compound, space group, method, result
K₃AsTeS₃, #62, HSE06, volume of the unit cell (32 atoms) 1060 Å³
defect chalcopyrite HgIn₂Se₄, -, revPBE, unit cell volume 448.1 Å³; number of formula units Z 2; volume per atom 32.01 Å³
Mg₄SSeTe₂, #44, PET-OMAD-S (machine-learned potential), unit cell volume 718.2 Å³; number of atoms in the cell 32; volume per atom 22.44 Å³
BaLa₂O₂, #139, optPBE-vdW, unit cell volume 342.8 Å³; number of atoms in the cell 10
TiVSi4, P6422, r²SCAN, volume of the conventional unit cell (18 atoms) 237.6 Å³
Mg2Cu3O5, Imm2, SevenNet-0 (machine-learned potential), unit cell volume (20 atoms) 220.8 Å³
Ba2Ni3F15, P1, r²SCAN+U, unit-cell volume (Z = 1) 262.2 Å³
Mn₃Fe, #47, r²SCAN, unit cell volume 52.92 Å³; number of formula units Z 1